At the HSE06 + SOC level, holes in Mg6SiO8 (space group Fm-3m) shows a maximum power factor per unit relaxation time (PF/τ) at room temperature of 32 ×10¹⁰ W/(m K² s), a maximum power factor per unit relaxation time (PF/τ) at 600 K of 49 ×10¹⁰ W/(m K² s) and a maximum power factor per unit relaxation time (PF/τ) at 900 K of 53 ×10¹⁰ W/(m K² s).